First-principles data

At the r2SCAN+U level, Sr2BiFeO6 [Fm-3m, #225] shows a total magnetic moment per formula unit of 0.00 μB.

At the r2SCAN level, Fe4Cd3Ge [P4/mmm] (remark: doubtful: it relaxed to a cell whose proportions differ from the given one's by over 8%; another spin order may be lower) shows a magnetic moment of 11.10 μB per formula unit.

At the r2SCAN level, Zn3PtO5 [P63/mmc, #194] shows a total spin moment of 0.00 μB per formula unit.

At the r2SCAN level, Ti16Ru15Ag [Fm-3m, #225] shows a magnetic moment of 0.00 μB per formula unit.

According to HSE06, TiCu [Pmma, #51] (remark: doubtful: it relaxed to a cell whose proportions differ from the given one's by over 8%) has a total magnetic moment per formula unit of 1.19 μB.

At the r2SCAN level, Lu2HfO5 [P-1, #2] shows a total spin moment of 0.00 μB per formula unit.

According to r2SCAN+rVV10, KYCdO3 [Cmcm, #63] has a net moment of 0.00 μB/formula unit.

At the LDA level, Mn4GaC2As [P-6m2, #187] (remark: other calculations of this phase find no net moment) shows a net moment per formula unit of 5.06 μB.

According to r2SCAN, Pb2LuTaO6 [C2/c, #15] has a total magnetic moment of 0.00 μB/formula unit.

According to r2SCAN+U, V5F12 [C2/m] (remark: the magnetic order is undecided) has a net magnetic moment of 13.00 μB per formula unit.

At the PBE0 level, LiNbO3-type TiMnO3 shows a net moment per formula unit of 0.00 μB.

According to HSE06, NaCuVF7 [C2/c, #15] has a total spin moment of 0.00 μB/formula unit.